{"compound": "monoclinic MnGa2Br4Cl4", "space_group": "C2/m", "method": "r2SCAN+U+rVV10", "volume per atom [Å³/atom]": 28}
{"compound": "orthorhombic Ba2SrSnO(101)", "space_group": "Imma", "system": "terminated by Sr over Ba2O2", "method": "r2SCAN+rVV10", "electron work function [eV]": 2.8}